First-principles data

At the r2SCAN meta-GGA level, oxide argyrodite Li6O(PO4)Br shows a maximum Pockels coefficient r_max of 1.87 pm/V, a maximum n³r of 8.44 pm/V, a largest n³r divided by the dielectric constant along the field of 0.90 pm/V and an optical index n of 1.653. At the r2SCAN meta-GGA level, HfSiTe4 (Cmc21) shows a splitting between the top two valence bands at the VBM of 0.28 eV. According to r2SCAN meta-GGA, Ag7Zn5In (Imm2) has a L* of 91, a colour parameter a* of 0.00, a color parameter b* of 1 and a C* value in CIELAB color space of 1. According to r2SCAN+rVV10, C16H16N2OS (P-1) has an average net Bader charge per C atom of 0.13 e, an average net Bader charge per H atom of 0.11 e, an average net Bader charge per O atom of -1.21 e, an average net Bader charge per N atom of -1.32 e and an average net Bader charge per S atom of 0.01 e. At the r2SCAN meta-GGA level, Sn3Si4C3 (R3m) shows a cell length a of 3.653 Å, a c-axis length of 46.49 Å, a crystallographic density Dx of 4.678 g cm⁻³, an average nearest-neighbour interatomic distance of 2.060 Å, a shortest Sn–neighbor distance in the first coordination shell of 2.238 Å and a largest Sn–ligand distance in the first coordination shell of 2.814 Å. At the r2SCAN+U level, Rb2Mn(SO4)F3 (P21/c) shows a separation of the two highest valence bands in the VBM spin channel of 0.34 eV. According to r2SCAN meta-GGA, Mg2PtSi (P63/mmc) has a bulk modulus K of 109 GPa. According to a learned potential, on slabs that it relaxed and DFT didn't, ordered InSb0.25P0.75 (P-43m) has a mean surface energy γ of the equilibrium morphology (slabs relaxed by ML force field, not by DFT) of 0.75 J/m^2, an area fraction of the dominant facet family in the Wulff shape (MLIP-relaxed slabs, no DFT relaxation) of 93 %, a flatness of the equilibrium crystal shape from slabs relaxed with a machine-learning potential rather than DFT of 1, an equilibrium morphology elongation (slabs optimised with an ML potential, not with DFT) of 1 and a Wulff shape sphericity (MLIP-relaxed slabs, no DFT relaxation) of 0.92.